Calculated properties

With r²SCAN, we obtain for NbBiSrO5 [P2_1/c] an enthalpy of formation of -2.59 eV per atom.
Calculations on Zr3C2 [R-3m] with r²SCAN yield an enthalpy of formation of -0.90 eV per atom.
Calculations on YBaGe2 [Pmmn] with r²SCAN yield an enthalpy of formation of -0.78 eV per atom.
Calculations on Ti4HgCa3O12 [P2_1/m] with r2SCANh yield an enthalpy of formation of -3.13 eV per atom.
With r2SCAN+rVV10, we obtain for C16H18ClNO [P-1] an enthalpy of formation of -0.12 eV per atom.
Calculations on β-B2O3 [Cmc2_1] with r²SCAN yield an enthalpy of formation of -2.53 eV per atom. As measured, B2O3 (hexagonal, P3121) has a formation enthalpy of -1273.5 kJ/mol (298 K).
With r²SCAN, we obtain for PtCo2TlO6 [Cmcm] an enthalpy of formation of -1.00 eV per atom.
With r²SCAN, we obtain for AgZnPd4Pt4 [C2/m] an enthalpy of formation of -0.13 eV per atom.